Calculations on monoclinic Tl2SnS3 [C2/m] with DFT (r2SCAN) yield a formation energy of -0.5 eV per atom.
With DFT (r2SCAN), we obtain for wurtzite BP [P63mc] a max. EO coefficient r_ij of 0.20 pm/V, a max. electro-optic FOM (n³r) of 5.16 pm/V and a maximum electro-optic figure of merit n³r/ε (ε along the field) of 0.59 pm/V.
Calculations on a Se-on-Al antisite defect in defect chalcopyrite ZnAl2Se4 (site 2b at 0 0 0.5) with r2SCAN with HSE06 band edges (remark: further charges may be stable) yield an unpaired electron count at charge +1 of 0.00, an unpaired electron count at charge 0 of 1, an unpaired electron count at charge -1 of 0.00, an unpaired electron count at charge -2 of 1 and an unpaired electron count at charge -3 of 0.00.
With r2SCAN+D4+SOC, we obtain for Si substituting for P in orthorhombic FrGaP [Immm] (16.7% Si) a near-Fermi-level density of states (DOS, window half-width ≈ 0.4 eV) of 0.260 states/eV per atom.
Calculations on cubic K2TiF6 [Fm-3m] with DFT (r2SCAN) yield a shortest Ti–F distance of 1.87 Å and a shortest K–F distance of 2.92 Å.
With DFT (r2SCAN), we obtain for KIn(CO3)2 [R-3] (at 300 K) a cubic-to-harmonic force ratio in percent at classical thermal displacements of 14.
Calculations on trigonal SrRuVO6 [P3] with DFT (r2SCAN) yield a size of the Ru NMR quadrupolar coupling C_Q of 17.7 MHz, a frequency of the uppermost Ru NQR line of 5.31 MHz, a V_zz at the V nucleus of 2.89 ×10²¹ V/m², an asymmetry parameter of the electric field gradient at V of 0.01, a size of the V NMR quadrupolar coupling C_Q of 3.63 MHz and a frequency of the uppermost V NQR line of 0.779 MHz.
With HSE06 + SOC, we obtain for n-type carriers in rhombohedral ThNF [R-3m] a thermopower S with 1e+18 carriers/cm³ at 900 K of -723 uV/K, a thermopower S with 1e+19 carriers/cm³ at 900 K of -524 uV/K, a thermopower S with 1e+20 carriers/cm³ at 900 K of -326 uV/K and a thermopower S with 1e+21 carriers/cm³ at 900 K of -132 uV/K.
With r2SCAN+rVV10, we obtain for tetragonal Ca4BiAs2 [I-42d] a R at λ = 450 nm of 38 %, a R at λ = 550 nm of 29 %, a R at λ = 633 nm of 19 % and a R at λ = 650 nm of 18 %.
With hybrid DFT (HSE06), we obtain for orthorhombic SrCeAgSe2S [Cmcm] a calculated minimum vertical gap between the valence and conduction bands of 2.79 eV.
With r2SCAN+D3(BJ), we obtain for tetragonal Y2GeMoO8 [I-4] a relative permittivity ε_r (electronic contribution, averaged over directions) of 4.374, a polarization-averaged long-wavelength refractive index of 2.091 and a double refraction (n_e − n_o) of -0.080.
Calculations on orthorhombic Mg3HgSe4 [Pmn2_1] with r2SCAN+rVV10 and r2SCAN yield a highest longitudinal piezoelectric constant e of 0.37 C/m2, a largest longitudinal piezoelectric modulus d of 8.6 pC/N, a highest piezoelectric d constant for shear deformation of 14.3 pC/N, an absolute value of the hydrostatic piezoelectric charge coefficient of 0.5 pC/N, a longitudinal g_max of 99.1 mV m/N and a largest squared electromechanical coupling coefficient for thickness vibration of 2.0 %.
Calculations on monoclinic Ga2Te5 [C2/m] with r2SCAN+rVV10 yield a formation energy of -0.3 eV per atom.
With PBEsol+DMFT, we obtain for monoclinic Mn2FeCoAs8 [C2/m] a maximum long-time d-shell magnetic moment in the paramagnetic phase of 1.085 μB, an instantaneous d-shell moment (maximum over sites) of 2.099 μB and a quasiparticle mass renormalisation of 2.187.
With DFT (r2SCAN), we obtain for ZnNiCr4S8 [F-43m] an average net Bader charge per Zn atom of 0.98 e, an average net Bader charge per Ni atom of 0.82 e, an average net Bader charge per Cr atom of 1.42 e and an average net Bader charge per S atom of -0.93 e.
Calculations on orthorhombic CO2 [C222_1] with DFT (PBEsol) yield a calculated E_gap of 6.9 eV.
With DFT (r2SCAN), we obtain for La2ZrCu [Cmmm] a ρλ along the worst axis of 27.5 ×10⁻¹⁶ Ω m².
With DFT (r2SCAN), we obtain for wurtzite AlP a maximum phonon frequency of 498 cm^-1, a highest zone-center longitudinal optical phonon frequency of 498 cm^-1, a phonon band center of 307 cm^-1, a Debye temp. (from avg. phonon frequency) of 589 K, a widest phononic band gap of 7 cm^-1 and a vibrational zero-point energy of 57.1 meV per atom. Experiment gives AlP (F-43m) a Debye temperature of 687 K (300 K). Experiment gives AlP (cubic, F-43m) a zone-centre LO phonon of 15 THz.
With DFT (r2SCAN), we obtain for Ta3V2W [Cmmm] an average net Bader charge per Ta atom of 0.13 e, an average net Bader charge per V atom of 0.33 e and an average net Bader charge per W atom of -1.05 e.
With DFT (r2SCAN), we obtain for tetragonal BaMgCuSn2 [I-4m2] a N_5d(E_F) of Ba in states/(eV·Ba atom) of 0.27, a N_3d(E_F) of Cu in states/(eV·Cu atom) of 0.10, a N_5s(E_F) of Sn in states/(eV·Sn atom) of 0.019 and a N_5p(E_F) of Sn in states/(eV·Sn atom) of 0.41.
With r2SCAN+rVV10, we obtain for trigonal Mg4ZnO4(OH)2 [P-3m1] a size of the H NMR quadrupolar coupling C_Q of 0.319 MHz and a frequency of the uppermost H NQR line of 0.239 MHz.
Calculations on n-type carriers in orthorhombic BaP4Te2 [Pnma] with r2SCAN + SOC yield a thermopower S with 1e+18 carriers/cm³ at 300 K of -430 uV/K, a thermopower S with 1e+19 carriers/cm³ at 300 K of -240 uV/K, a thermopower S with 1e+20 carriers/cm³ at 300 K of -102 uV/K and a thermopower S with 1e+21 carriers/cm³ at 300 K of -48 uV/K.
With DFT (r2SCAN), we obtain for Cu substituting for Ga next to Si substituting for As in cubic GaAs (remark: Cu_Ga–Si_As can rearrange into a lower defect) a (−/2−) defect level above the top of the valence band of 0.57 eV and a (2−/3−) defect level above the top of the valence band of 1.11 eV.
With hybrid DFT (HSE06), we obtain for the orthorhombic (NH4)2VOF4 (010) surface [Pna2_1] (terminated by H over H (out of NH2), NH (out of NH2) and F, from the bulk band edges) a surface ionization energy of 5.6 eV.
Calculations on monoclinic AuAsSe [Cm] (at 300 K) with r2SCAN+rVV10 yield a cubic-to-harmonic force ratio in percent at classical thermal displacements of 19, a percent 4-phonon contribution to τ⁻¹ of heat-carrying phonons of 10 and a 100 × κ_C/(κ_P + κ_C) of 0.00.
With DFT (r2SCAN), we obtain for hexagonal MgMnB4 [P6/mmm] an Im ε_inter at ħω = 3 eV of 9.5 and an Im ε_inter at ħω = 5 eV of 8.0.
Calculations on monoclinic Sn2Cd2Se3Te [Pm] (on the lattice of Zn2Cd2Se3Te) with DFT (LDA) yield a near-Fermi-level density of states (DOS, window half-width ≈ 0.2 eV) of 0.086 states/eV per atom.
With r2SCAN+U, we obtain for trigonal Sr3Fe2ZrO9 [P-3m1] a solar absorptivity of the opaque material of 74 %, a VLT (10 nm film) of 81 %, a hyperbolic bandwidth of 0.00 eV and an average interband ε₂ between 800 and 2500 nm of 8.0.
Calculations on the (101) surface of ZnGaNOF6 [Pnma] with r2SCAN+rVV10 yield a surface ionization energy of 7.7 eV.
Calculations on monoclinic K2MgPuCl6 [P2_1/c] with r2SCAN+U yield a size of the spin moment per plutonium atom with spin-orbit interaction included of 5.34 μB and a total spin moment (SOC included) of 5.87 μB per formula unit.
Calculations on CsIn2MoF8 [P-1] with r2SCAN+U shifted to the HSE06 gap yield a refractive index extrapolated to infinite wavelength of 1.59, a high-frequency dielectric constant ε_∞ of 2.54, an index of refraction n for 589 nm light of 1.63, an optical anisotropy Δn in the long-wavelength limit of 0.111, a Δn at 589 nm of 0.137 and an Abbe number of 24.
With r2SCAN+rVV10, we obtain for Tl(0001) on Ga-terminated 211 MAX-type Ti2GaC(0001) a separation work of 1.23 J/m², a W_adh (upper limit 2 × metal surface energy) of 0.94 J/m², an angle of contact of 0 deg and an interfacial distance of 2.58 Å.